formula, space group, functional, result, measured
CoRh3, P63/mmc, r²SCAN, energy above the convex hull 16 meV atom⁻¹; cohesive energy 5.26 eV atom⁻¹; DOS(EF) 0.78 per eV per atom; bare Sommerfeld coefficient 7.32 mJ/(mol K²); crystal density 11.54 g/cc, -
Y₃RhIr₂Zn₂Sn, Amm2, r²SCAN, energy above the convex hull 43 meV atom⁻¹; cohesive energy 5.02 eV atom⁻¹; DOS(EF) 0.64 per eV per atom; bare Sommerfeld coefficient 13.68 mJ/(mol K²); crystal density 9.42 g/cc; SOC-corrected formation energy -0.762 eV atom⁻¹, -
Y₂RhAuIn₄, Amm2, r²SCAN, energy above the convex hull 33 meV atom⁻¹; cohesive energy 4.04 eV atom⁻¹; DOS(EF) 0.38 per eV per atom; bare Sommerfeld coefficient 7.12 mJ/(mol K²); crystal density 8.75 g/cc; SOC-corrected formation energy -0.712 eV atom⁻¹, -
SrMgCu₂Ge₂, P3̄m1, r²SCAN, energy above the convex hull 46 meV atom⁻¹; cohesive energy 3.54 eV atom⁻¹; DOS(EF) 0.40 per eV per atom; bare Sommerfeld coefficient 5.58 mJ/(mol K²); crystal density 5.60 g/cc, -
Sc₄SnAsTe₂, P2/m, r²SCAN, energy above the convex hull 48 meV atom⁻¹; cohesive energy 4.60 eV atom⁻¹; DOS(EF) 0.34 per eV per atom; bare Sommerfeld coefficient 6.32 mJ/(mol K²); crystal density 5.36 g/cc; SOC-corrected formation energy -1.247 eV atom⁻¹, -
L12 trititanium aluminide (Ti3Al), -, r²SCAN, energy above the convex hull 28 meV atom⁻¹; DOS(EF) 0.95 per eV per atom; bare Sommerfeld coefficient 8.96 mJ/(mol K²); crystal density 4.27 g/cc, Ti3Al (P63/mmc): density = 4.2 g/cm³
Rh₅Cu₂SiB₂, P4/mbm, r²SCAN, energy above the convex hull 28 meV atom⁻¹; cohesive energy 5.59 eV atom⁻¹; DOS(EF) 0.39 per eV per atom; bare Sommerfeld coefficient 9.1 mJ/(mol K²); crystal density 9.69 g/cc, -
Y₃BC₃, Cmcm, r²SCAN, energy above the convex hull 0.0 meV atom⁻¹; cohesive energy 6.50 eV atom⁻¹; DOS(EF) 0.09 per eV per atom; bare Sommerfeld coefficient 1.54 mJ/(mol K²); crystal density 4.91 g/cc, -